## Fe<sub>2</sub>Mo (P6<sub>3</sub>/mmc)
SevenNet-0 (machine-learned potential) results
volume of the unit cell (Z = 4): 145.7 Å³
volume per atom: 12.14 Å³

## BaMg<sub>2</sub>O<sub>3</sub> (Immm)
optB86b-vdW results
volume of the unit cell (Z = 2): 159.0 Å³

## SrNi<sub>3</sub>Pb<sub>4</sub>O<sub>12</sub> (R3)
PBE+U results
volume of the unit cell (hexagonal axes, Z = 3): 797.4 Å³

## AgCu<sub>3</sub>Co<sub>2</sub>Sn<sub>2</sub> (R3m)
MACE-MPA-0 (machine-learned potential) results
volume of the unit cell (hexagonal axes): 353.8 Å³
number of formula units Z: 3

## Cd4Te3Se (P-43m)
DFT (LDA) results
volume of the unit cell: 248.8 Å³
number of formula units Z: 1

## Na<sub>5</sub>LiF<sub>6</sub> (C2/m)
DFT (PBE) results
volume of the unit cell: 292.9 Å³
number of formula units Z: 2

## Ti2Mo2C3 (R3m)
DFT (PBEsol) results
volume of the unit cell (hexagonal axes, Z = 3): 234.0 Å³

## SrLi<sub>4</sub>CTe (R3m)
PET-OMAD-S (machine-learned potential) results
volume of the unit cell (hexagonal axes): 364.5 Å³
number of formula units Z: 3